DFT results

LuMg2Zn4 (I4/mmm) | PBE | mass per unit volume 6.26 g/cm³ | energy relative to competing phases 47 meV per atom | cohesive energy Ec 1.84 eV atom⁻¹ | total DOS at the Fermi energy 0.33 per eV per atom
triclinic GaGdEu2S5 (P-1) | PBE | mass per unit volume 5.22 g/cm³ | energy relative to competing phases 37 meV per atom | cohesive energy Ec 4.55 eV atom⁻¹ | total DOS at the Fermi energy 0.21 per eV per atom
rhombohedral RbHgN3O6 (R3) | r2SCAN | mean atomic volume 14.8 Å3/atom
rhombohedral ZnMgO2 (R-3m) | SevenNet-0 (machine-learned potential) | formation energy from the elements -2.04 eV atom⁻¹